Simulation summary

| Crystal | Symmetry | Case | Method | Remark | Result |
|---|---|---|---|---|---|
| SrAl2Ge2 | P-3m1 | electrons | r²SCAN with spin–orbit coupling | The undoped crystal's own electrons and holes change the coefficient by 10 μV/K or more up to 10²⁰ per cm³ at 300 K, up to 10²⁰ at 600 K and up to 10²⁰ at 900 K, and the second set's often at heavier doping and lower temperature too. Those values hang on the overlap, and on giving electrons and holes the same relaxation time. r2SCAN can close a real gap. HSE06 gives these bands no gap | largest ratio of power factor to scattering time at 900 K with a thermopower of at least 100 μV/K in magnitude 70 ×10¹⁰ W/(m K² s) |
| BaB2Se6 | Cmce | holes | r²SCAN with spin–orbit coupling | - | largest ratio of power factor to scattering time at 300 K with a thermopower of at least 100 μV/K in magnitude 4.0 ×10¹⁰ W/(m K² s) |
| X2-Sc2SiO5 | C2/c | electrons | HSE06 with spin–orbit coupling | - | highest power factor normalised by the relaxation time at 300 K 8.4 ×10¹⁰ W/(m K² s); highest power factor normalised by the relaxation time at 600 K 11 ×10¹⁰ W/(m K² s); highest power factor normalised by the relaxation time at 900 K 13 ×10¹⁰ W/(m K² s) |
| BaZnSi | P6_3/mmc | holes | HSE06 with spin–orbit coupling | - | highest power factor normalised by the relaxation time at 600 K 1.1 ×10¹⁰ W/(m K² s); highest power factor normalised by the relaxation time at 900 K 4.4 ×10¹⁰ W/(m K² s) |